* HfSSe in Pm: r2SCAN+rVV10 average Hf-site bond length (6 nearest neighbors) 2.602 Å